GGA-PBEsol run on GaYCO [R-3m] (remark: without LO-TO splitting) finished: top optical phonon = 649 cm⁻¹
HSE06 hybrid DFT run on Ca2BiHfO6 [R3] finished: calculated band gap = 1.11 eV
r2SCAN meta-GGA run on Ca9SiSb2N2 [P-3m1] finished: density = 3.17 g/cm³, energy above competing phases = 20 meV/atom, cohesive energy = 3.74 eV/atom
r2SCAN meta-GGA run on FeRu2Rh9 intermetallic [P4/mmm] finished: mean Bader basin volume (Fe) = 10.1 Å³, mean Bader basin volume (Ru) = 13.4 Å³, mean Bader basin volume (Rh) = 14.0 Å³
r2SCAN meta-GGA run on strontium beryllium arsenide Sr2BeAs2 [Cmc2_1] finished: density of states within about 0.4 eV of the Fermi level = 0.057 states/eV per atom
r2SCAN meta-GGA run on palladium telluride Pd8Te [I4/mmm] finished: plasma frequency = 4.30 eV, rms Fermi velocity = 3.30 ×10⁵ m/s, resistivity times mean free path = 10.4 ×10⁻¹⁶ Ω m², lowest plasma frequency = 4.15 eV, highest plasma frequency = 4.60 eV, resistivity times mean free path along best axis = 9.37 ×10⁻¹⁶ Ω m²
r2SCAN+U run on Fe2Cu2Y4Sr2O13 [C2/c] finished: quadrupole coupling size (Cu) = 77.4 MHz, highest NQR line (Cu) = 40.1 MHz, field gradient Vzz (Fe) = -2.96 ×10²¹ V/m², field gradient's asymmetry (Fe) = 0.39
r2SCAN+rVV10 and r2SCAN run on BaAg2GeSe2S2 [C2] (remark: signs depend on the cell's orientation) finished: piezoelectric stress coefficient (e34) = 0.01 C/m², piezoelectric stress coefficient (e36) = 0.16 C/m²
r2SCAN meta-GGA run on BaYPt2Ga2 [P-3m1] finished: absorption of a small sphere in water (400 to 700 nm) = 29 μm²/μm³, absorption of a small sphere in water (700 to 1350 nm) = 4.7 μm²/μm³
Boltzmann equation in r2SCAN run on K2Sb4O11 [C2/m] finished: share of the lattice thermal conductivity that is tunnelling between modes at 300 K by the Boltzmann equation in r2SCAN = 41.96 %, ratio of the lattice thermal conductivity in r2SCAN at 300 K in the best direction to that in the worst = 1.48, lattice thermal conductivity in r2SCAN at 300 K in the worst direction = 0.74 W/(m K), mean width of the phonons, as a share of their frequency, in r2SCAN at 300 K = 6.6 %, mean lattice thermal conductivity at 300 K by the Boltzmann equation in r2SCAN = 0.96 W/(m K)
HSE06 hybrid DFT run on β-germanium diselenide [P2_1/c], V_Se, Wyck. 4e, frac. coords [0.17, 0.02, 0.19] (remark: further charges may be stable) finished: transition level above valence band (+2/0) = 0.36 eV, transition level below conduction band (+2/0) = 2.16 eV, transition level above valence band (0/-1) = 2.10 eV, transition level below conduction band (0/-1) = 0.42 eV, transition level above valence band (-1/-2) = 2.13 eV, transition level below conduction band (-1/-2) = 0.38 eV
r2SCAN+rVV10 run on rubidium scandium protactinium sulfide Rb2Sc2PaS6 [C2/m] finished: field gradient Vzz (Rb) = -6.60 ×10²¹ V/m², field gradient's asymmetry (Rb) = 0.02, quadrupole coupling size (Rb) = 21.3 MHz, highest NQR line (Rb) = 10.7 MHz, field gradient Vzz (Sc) = 0.55 ×10²¹ V/m², field gradient's asymmetry (Sc) = 0.20